DFT results

Calculations on Rb4HCl3 [#65] (external pressure of 8 GPa) with r²SCAN yield a distance from hydrogen to the furthest atom in its first coordination sphere of 2.819 angstrom and a relative volume change of -24.29 %.
Calculations on CsHF [C2/m] (-0.75% uniaxial strain along [100]) with GGA-PBEsol yield a distance from hydrogen to the furthest atom in its first coordination sphere of 0.773 angstrom and an average strain perpendicular to the loading direction of 0.111 %.
Calculations on C12H12N2Te2 [#2] (+1.2% uniaxial deformation along [001]) with r2SCAN+D3(BJ) yield a distance from hydrogen to the furthest atom in its first coordination sphere of 1.094 angstrom.